Computed values

formula & space group & method & net spin moment [μB/atom] \\
\hline
YMnTeO$_6$ & C2/c & r2SCAN+U & 0.0 \\
CoIrGaAl & F-43m & r2SCAN & 0.0 \\
Ni$_2$ScNbO$_6$ & P4/nmm & r2SCAN+U & 0.0 \\
Ta$_5$VAg$_2$ & P$\bar{4}$m2 & r2SCAN & 0.3 \\
CsSrCo$_2$Br$_8$ & P$\bar{1}$ & r2SCAN+U+rVV10 & 0.0 \\
MoVS$_3$Se & P3m1 & optB88-vdW & 0.1 \\
Sc$_2$Co$_2$Zn & C2/c & r2SCAN & 0.0 \\
schreibersite (Fe$_2$NiP) & - & r2SCAN & 1.2 \\